{"compound": "Ca8Al3", "space_group": "P-1, triclinic", "method": "r2SCAN", "plasma frequency [eV]": 1.72, "rms Fermi velocity [×10⁵ m/s]": 3.24, "resistivity times mean free path [×10⁻¹⁶ Ω m²]": 57.1, "lowest plasma frequency [eV]": 1.65, "highest plasma frequency [eV]": 1.78, "resistivity times mean free path along best axis [×10⁻¹⁶ Ω m²]": 51.7}